According to DFT-r2SCAN, LaRu (#194) has an energy above the ground-state hull of 0.0 meV per atom, a cohesive energy of the solid of 5.36 eV/atom, a D(EF) of 0.46 per eV per atom, an unenhanced Sommerfeld coefficient γ of 2.20 mJ/(mol K²) and a density ρ of 7.82 g/cm^3.
At the r2SCAN+rVV10 level, La12Co5S (#12) shows an energy above the ground-state hull of 125 meV per atom, a cohesive energy of the solid of 4.56 eV/atom, a D(EF) of 0.73 per eV per atom, an unenhanced Sommerfeld coefficient γ of 31.0 mJ/(mol K²) and a density ρ of 6.14 g/cm^3.
At the r2SCAN+rVV10 level, Ge3Te4 (#12) shows an energy above the ground-state hull of 65 meV per atom, a cohesive energy of the solid of 3.16 eV/atom, a D(EF) of 0.35 per eV per atom, an unenhanced Sommerfeld coefficient γ of 5.74 mJ/(mol K²), a density ρ of 6.26 g/cm^3 and a formation energy E_f calculated with spin–orbit coupling (SOC) of 0.007 eV/atom.
At the DFT-r2SCAN level, Sc3Mg2Ga4 (#12) shows an energy above the ground-state hull of 72 meV per atom, a cohesive energy of the solid of 3.45 eV/atom, a D(EF) of 0.50 per eV per atom, an unenhanced Sommerfeld coefficient γ of 10.62 mJ/(mol K²) and a density ρ of 4.51 g/cm^3.
According to DFT-r2SCAN, EuRuB4 (#55) has an energy above the ground-state hull of 33 meV per atom, a cohesive energy of the solid of 6.02 eV/atom, a D(EF) of 0.43 per eV per atom, an unenhanced Sommerfeld coefficient γ of 6.06 mJ/(mol K²) and a density ρ of 7.85 g/cm^3.
According to PET-OMAD-S (machine-learned potential), Y3ScP4 (#221) has a direction-averaged CLTE at room temperature of 5.803 ppm/K, a Grüneisen coefficient at a temperature of 300 K of 0.895, an isobaric heat capacity at room temperature of 182.88 J/(mol K) and a S(298.15 K) of 221.04 J/(mol K).
At the r2SCAN+rVV10 level, CaAg2PbCl8 (#10) shows an energy above the ground-state hull of 67 meV per atom, a cohesive energy of the solid of 3.13 eV/atom, a D(EF) of 0.35 per eV per atom, an unenhanced Sommerfeld coefficient γ of 9.8 mJ/(mol K²), a density ρ of 3.97 g/cm^3 and a formation energy E_f calculated with spin–orbit coupling (SOC) of -1.267 eV/atom.
At the r2SCAN+rVV10, harmonic level, YCd2AsSe2 (#164) shows an upper-to-lower edge frequency ratio of the lowest phonon band gap (r2SCAN, 1 if no gap) of 1, a r2SCAN zero-point vibrational energy of 22.5 meV per atom and a harmonic vibrational entropy at 298 K from r2SCAN of 253.2 J/(mol K).
According to PBEsol+DMFT, TiPt2In (#123) has a Sommerfeld coefficient γ of 8.648 mJ/(mol K²).
According to DFT-r2SCAN, BaBiO3 (Pm-3m) has an energy above the ground-state hull of 27 meV per atom, a cohesive energy of the solid of 4.54 eV/atom, a D(EF) of 0.16 per eV per atom, an unenhanced Sommerfeld coefficient γ of 1.85 mJ/(mol K²), a density ρ of 7.85 g/cm^3 and a formation energy E_f calculated with spin–orbit coupling (SOC) of -1.870 eV/atom. As measured, BaBiO3 (orthorhombic) has a density of 7.88 g/cm³.
At the DFT-r2SCAN level, Cr2P (dichromium phosphide) (#62) shows an energy above the ground-state hull of 22 meV per atom, a cohesive energy of the solid of 3.84 eV/atom, a D(EF) of 0.65 per eV per atom, an unenhanced Sommerfeld coefficient γ of 4.62 mJ/(mol K²) and a density ρ of 5.84 g/cm^3.
According to r2SCAN+rVV10, TlBiTe2 (thallium bismuth telluride) (#166) has a 50 K vibrational entropy of 55.6 J/(mol K), a 100 K vibrational entropy of 112.4 J/(mol K), a 200 K vibrational entropy of 178.4 J/(mol K), a 298 K vibrational entropy of 217.6 J/(mol K), a 600 K vibrational entropy of 286.8 J/(mol K) and a 1000 K vibrational entropy of 337.6 J/(mol K).